DFT results

V2W3Mo3 (Immm) was studied in DFT (r2SCAN), where its plasma frequency equals 6.29 eV, its rms Fermi velocity equals 6.96 ×10⁵ m/s, its resistivity times mean free path equals 9.63 ×10⁻¹⁶ Ω m², its lowest plasma frequency equals 5.56 eV, its highest plasma frequency equals 6.64 eV and its resistivity times mean free path along best axis equals 8.59 ×10⁻¹⁶ Ω m². Ag3CrF7 (Cm) was studied in r2SCAN+U, where its plasma frequency equals 0.23 eV, its rms Fermi velocity equals 0.57 ×10⁵ m/s, its resistivity times mean free path equals 611 ×10⁻¹⁶ Ω m², its lowest plasma frequency equals 0.19 eV, its highest plasma frequency equals 0.27 eV and its resistivity times mean free path along best axis equals 435 ×10⁻¹⁶ Ω m². Y3CoIn3Ge2 (P-62m) was studied in DFT (r2SCAN), where its plasma frequency equals 2.50 eV, its rms Fermi velocity equals 4.72 ×10⁵ m/s, its resistivity times mean free path equals 38.7 ×10⁻¹⁶ Ω m², its lowest plasma frequency equals 2.50 eV, its highest plasma frequency equals 2.52 eV and its resistivity times mean free path along best axis equals 37.4 ×10⁻¹⁶ Ω m². YSc2Ni9 (R-3m) was studied in DFT (r2SCAN), where its plasma frequency equals 2.80 eV, its rms Fermi velocity equals 2.20 ×10⁵ m/s, its resistivity times mean free path equals 16.2 ×10⁻¹⁶ Ω m², its lowest plasma frequency equals 2.37 eV, its highest plasma frequency equals 2.99 eV and its resistivity times mean free path along best axis equals 14.4 ×10⁻¹⁶ Ω m². Within DFT (r2SCAN), Sc5Mg4Co2 (Pbam) is found to have a plasma frequency of 1.81 eV, a rms Fermi velocity of 1.83 ×10⁵ m/s, a resistivity times mean free path of 31.3 ×10⁻¹⁶ Ω m², a lowest plasma frequency of 0.95 eV, a highest plasma frequency of 2.38 eV and a resistivity times mean free path along best axis of 19.9 ×10⁻¹⁶ Ω m². NiPdAg (P4/nmm) was studied in DFT (r2SCAN), where its plasma frequency equals 6.19 eV, its rms Fermi velocity equals 6.30 ×10⁵ m/s, its resistivity times mean free path equals 9.56 ×10⁻¹⁶ Ω m², its lowest plasma frequency equals 5.86 eV, its highest plasma frequency equals 6.34 eV and its resistivity times mean free path along best axis equals 8.53 ×10⁻¹⁶ Ω m². Within DFT (r2SCAN), La2MgIn2 (P4/mbm) is found to have a plasma frequency of 2.75 eV, a rms Fermi velocity of 3.52 ×10⁵ m/s, a resistivity times mean free path of 24.7 ×10⁻¹⁶ Ω m², a lowest plasma frequency of 2.16 eV, a highest plasma frequency of 3.00 eV and a resistivity times mean free path along best axis of 21.1 ×10⁻¹⁶ Ω m². Mn2Al (Cmcm) was studied in DFT (r2SCAN), where its plasma frequency equals 4.42 eV, its rms Fermi velocity equals 3.94 ×10⁵ m/s, its resistivity times mean free path equals 11.5 ×10⁻¹⁶ Ω m², its lowest plasma frequency equals 3.60 eV, its highest plasma frequency equals 4.78 eV and its resistivity times mean free path along best axis equals 10.6 ×10⁻¹⁶ Ω m². Within DFT (r2SCAN), Hf2Rh3Sn (P-3m1) is found to have a plasma frequency of 3.81 eV, a rms Fermi velocity of 4.07 ×10⁵ m/s, a resistivity times mean free path of 14.1 ×10⁻¹⁶ Ω m², a lowest plasma frequency of 3.70 eV, a highest plasma frequency of 4.02 eV and a resistivity times mean free path along best axis of 12.7 ×10⁻¹⁶ Ω m². Rb2KCu2Cl7 (I4/mmm) was studied in r2SCAN+U+rVV10, where its plasma frequency equals 1.79 eV, its rms Fermi velocity equals 4.56 ×10⁵ m/s, its resistivity times mean free path equals 73.7 ×10⁻¹⁶ Ω m², its lowest plasma frequency equals 0.03 eV, its highest plasma frequency equals 2.19 eV and its resistivity times mean free path along best axis equals 49.1 ×10⁻¹⁶ Ω m². Within DFT (r2SCAN), Sc2Zr3Ru2 (C2/m) is found to have a plasma frequency of 2.69 eV, a rms Fermi velocity of 2.42 ×10⁵ m/s, a resistivity times mean free path of 17.6 ×10⁻¹⁶ Ω m², a lowest plasma frequency of 1.96 eV, a highest plasma frequency of 3.04 eV and a resistivity times mean free path along best axis of 13.7 ×10⁻¹⁶ Ω m². Within DFT (r2SCAN), MnAgZn2 (Fm-3m) is found to have a plasma frequency of 7.41 eV, a rms Fermi velocity of 9.79 ×10⁵ m/s, a resistivity times mean free path of 9.84 ×10⁻¹⁶ Ω m² and a spin polarisation of current of 58 %. BaMg2 (Fd-3m) was studied in DFT (r2SCAN), where its plasma frequency equals 3.46 eV, its rms Fermi velocity equals 3.47 ×10⁵ m/s and its resistivity times mean free path equals 16.3 ×10⁻¹⁶ Ω m². Within r2SCAN+U, Yb2CuOsO6 (C2/m) is found to have a plasma frequency of 0.44 eV, a rms Fermi velocity of 0.23 ×10⁵ m/s, a resistivity times mean free path of 75.3 ×10⁻¹⁶ Ω m², a lowest plasma frequency of 0.28 eV, a highest plasma frequency of 0.52 eV and a resistivity times mean free path along best axis of 59.9 ×10⁻¹⁶ Ω m². HfCoNiGa (F-43m) was studied in DFT (r2SCAN), where its plasma frequency equals 3.52 eV, its rms Fermi velocity equals 5.85 ×10⁵ m/s, its resistivity times mean free path equals 25.3 ×10⁻¹⁶ Ω m² and its spin polarisation of current equals 98 %. Within DFT (r2SCAN), Hf3Se (Cmcm) is found to have a plasma frequency of 2.98 eV, a rms Fermi velocity of 3.54 ×10⁵ m/s, a resistivity times mean free path of 21.2 ×10⁻¹⁶ Ω m², a lowest plasma frequency of 2.60 eV, a highest plasma frequency of 3.40 eV and a resistivity times mean free path along best axis of 16.5 ×10⁻¹⁶ Ω m². Within DFT (r2SCAN), Ti2FePdPt2Al2 (P-4m2) is found to have a plasma frequency of 3.31 eV, a rms Fermi velocity of 3.49 ×10⁵ m/s, a resistivity times mean free path of 16.6 ×10⁻¹⁶ Ω m², a lowest plasma frequency of 3.24 eV, a highest plasma frequency of 3.43 eV and a resistivity times mean free path along best axis of 15.2 ×10⁻¹⁶ Ω m². Within DFT (r2SCAN), ScTaRh2 (P4/mmm) is found to have a plasma frequency of 5.50 eV, a rms Fermi velocity of 4.80 ×10⁵ m/s, a resistivity times mean free path of 8.46 ×10⁻¹⁶ Ω m², a lowest plasma frequency of 5.00 eV, a highest plasma frequency of 6.39 eV and a resistivity times mean free path along best axis of 7.05 ×10⁻¹⁶ Ω m². Within DFT (r2SCAN), YPt2Zn3 (Immm) is found to have a plasma frequency of 4.02 eV, a rms Fermi velocity of 5.72 ×10⁵ m/s, a resistivity times mean free path of 18.6 ×10⁻¹⁶ Ω m², a lowest plasma frequency of 3.24 eV, a highest plasma frequency of 5.02 eV and a resistivity times mean free path along best axis of 12.0 ×10⁻¹⁶ Ω m². Within DFT (r2SCAN), Sc2HfCo2 (C2/c) is found to have a plasma frequency of 2.52 eV, a rms Fermi velocity of 2.40 ×10⁵ m/s, a resistivity times mean free path of 19.7 ×10⁻¹⁶ Ω m², a lowest plasma frequency of 2.17 eV, a highest plasma frequency of 2.95 eV and a resistivity times mean free path along best axis of 15.2 ×10⁻¹⁶ Ω m². Within DFT (r2SCAN), Fe3Pt4Zn (Pmmm) is found to have a plasma frequency of 3.13 eV, a rms Fermi velocity of 3.33 ×10⁵ m/s, a resistivity times mean free path of 17.6 ×10⁻¹⁶ Ω m², a lowest plasma frequency of 2.46 eV, a highest plasma frequency of 4.12 eV and a resistivity times mean free path along best axis of 10.7 ×10⁻¹⁶ Ω m². Within DFT (r2SCAN), TiFeRuGa (I-4m2) is found to have a plasma frequency of 1.84 eV, a rms Fermi velocity of 2.54 ×10⁵ m/s, a resistivity times mean free path of 43.5 ×10⁻¹⁶ Ω m², a lowest plasma frequency of 1.06 eV, a highest plasma frequency of 2.13 eV and a resistivity times mean free path along best axis of 31.7 ×10⁻¹⁶ Ω m². Ti2CrNiIr2Al2 (P-4m2) was studied in DFT (r2SCAN), where its plasma frequency equals 2.69 eV, its rms Fermi velocity equals 2.83 ×10⁵ m/s, its resistivity times mean free path equals 20.4 ×10⁻¹⁶ Ω m², its lowest plasma frequency equals 2.61 eV, its highest plasma frequency equals 2.84 eV and its resistivity times mean free path along best axis equals 18.4 ×10⁻¹⁶ Ω m². Within r2SCAN+rVV10, NiMnTe2 (P21/c) is found to have a plasma frequency of 1.90 eV, a rms Fermi velocity of 2.74 ×10⁵ m/s, a resistivity times mean free path of 39.6 ×10⁻¹⁶ Ω m², a lowest plasma frequency of 1.41 eV, a highest plasma frequency of 2.23 eV and a resistivity times mean free path along best axis of 31.2 ×10⁻¹⁶ Ω m². Within r2SCAN+rVV10, Ta2PtSe4S2 (C2/m) is found to have a plasma frequency of 2.09 eV, a rms Fermi velocity of 4.94 ×10⁵ m/s, a resistivity times mean free path of 59.0 ×10⁻¹⁶ Ω m², a lowest plasma frequency of 0.26 eV, a highest plasma frequency of 3.49 eV and a resistivity times mean free path along best axis of 21.8 ×10⁻¹⁶ Ω m². SrMo4O12 (Im-3m) was studied in r2SCAN+U, where its plasma frequency equals 4.19 eV, its rms Fermi velocity equals 7.11 ×10⁵ m/s, its resistivity times mean free path equals 20.0 ×10⁻¹⁶ Ω m² and its spin polarisation of current equals 18 %. Ta6Nb5Pt (Immm) was studied in DFT (r2SCAN), where its plasma frequency equals 5.47 eV, its rms Fermi velocity equals 4.76 ×10⁵ m/s, its resistivity times mean free path equals 8.43 ×10⁻¹⁶ Ω m², its lowest plasma frequency equals 4.83 eV, its highest plasma frequency equals 6.57 eV and its resistivity times mean free path along best axis equals 6.34 ×10⁻¹⁶ Ω m². Within DFT (r2SCAN), Sc6FeRu5 (Immm) is found to have a plasma frequency of 4.31 eV, a rms Fermi velocity of 4.48 ×10⁵ m/s, a resistivity times mean free path of 13.0 ×10⁻¹⁶ Ω m², a lowest plasma frequency of 3.20 eV, a highest plasma frequency of 5.56 eV and a resistivity times mean free path along best axis of 8.57 ×10⁻¹⁶ Ω m². TiVMo2 (P4/mmm) was studied in DFT (r2SCAN), where its plasma frequency equals 7.21 eV, its rms Fermi velocity equals 4.75 ×10⁵ m/s, its resistivity times mean free path equals 5.20 ×10⁻¹⁶ Ω m², its lowest plasma frequency equals 6.97 eV, its highest plasma frequency equals 7.32 eV and its resistivity times mean free path along best axis equals 5.02 ×10⁻¹⁶ Ω m². Within DFT (r2SCAN), VWRuPt (Pmmm) is found to have a plasma frequency of 6.66 eV, a rms Fermi velocity of 5.94 ×10⁵ m/s, a resistivity times mean free path of 6.98 ×10⁻¹⁶ Ω m², a lowest plasma frequency of 6.50 eV, a highest plasma frequency of 6.83 eV and a resistivity times mean free path along best axis of 6.21 ×10⁻¹⁶ Ω m². Within DFT (r2SCAN), SrPt3Zn2 (P6/mmm) is found to have a plasma frequency of 5.38 eV, a rms Fermi velocity of 7.85 ×10⁵ m/s, a resistivity times mean free path of 14.0 ×10⁻¹⁶ Ω m², a lowest plasma frequency of 3.85 eV, a highest plasma frequency of 7.57 eV and a resistivity times mean free path along best axis of 8.07 ×10⁻¹⁶ Ω m². CoIr3 (C2/m) was studied in DFT (r2SCAN), where its plasma frequency equals 5.18 eV, its rms Fermi velocity equals 4.15 ×10⁵ m/s, its resistivity times mean free path equals 8.45 ×10⁻¹⁶ Ω m², its lowest plasma frequency equals 3.60 eV, its highest plasma frequency equals 6.92 eV and its resistivity times mean free path along best axis equals 5.09 ×10⁻¹⁶ Ω m².